We ran DFT-r2SCAN on NaLi5Te2F2 in I4/mmm and found that its energy of mixing from Na3TeF and Li3TeF in the Pm-3m structure is 23.17 meV/atom.